First-principles data

Compound  Symmetry  Theory  Result
AgNa₂RbO₂  Pnnm  vdW-DF3-opt2  unit cell volume (12 atoms) 226.8 Å³; volume per atom 18.90 Å³
Ga3Al2P4Bi  R3m  SOGGA  unit cell volume (hexagonal axes) 657.3 Å³; number of atoms in the cell 30
ordered Zn₀.₂Cd₀.₈S₀.₈Se₀.₂  P1  r²SCAN  unit cell volume (10 atoms) 247.8 Å³
PtLaSbO₆  P312  HSE06  unit cell volume (9 atoms) 124.6 Å³; volume per atom 13.85 Å³